## CoRu [Pm]
DFT (LDA) results
remark: another spin order may be lower
total spin moment: 0.62 μB/formula unit

## CoBa2Se4 [P2/m]
r2SCAN+rVV10 results
total spin moment: 0.00 μB/formula unit

## Li3Fe2As3O8 [Pm]
r2SCAN+U results
total spin moment: 0.00 μB/formula unit

## InFe2Mn [P4/mmm]
DFT-PBEsol results
remark: another spin order may be lower
total spin moment: 7.73 μB/formula unit

## VMnCoSi [F-43m]
DFT-PBEsol results
total spin moment: 0.91 μB/formula unit

## CrLiO2 [C2/m]
DFT-PBEsol results
total spin moment: 0.00 μB/formula unit

## VTi3Li2N6 [Pm]
DFT-r2SCAN results
total spin moment: 0.00 μB/formula unit

## ZnLiBN2 [I-4m2]
DFT-r2SCAN results
total spin moment: 0.00 μB/formula unit

## In2Zn3O6 [R3m]
DFT-r2SCAN results
total spin moment: 0.00 μB/formula unit

## Ba2La2NbAs5 [C2]
DFT-r2SCAN results
total spin moment: 0.00 μB/formula unit

## Sn2AlCuO6 [P4_2/mnm]
r2SCAN+rVV10 results
total spin moment: 0.00 μB/formula unit

## MnCs2Se2 [Ibam]
r2SCAN+rVV10 results
total spin moment: 0.00 μB/formula unit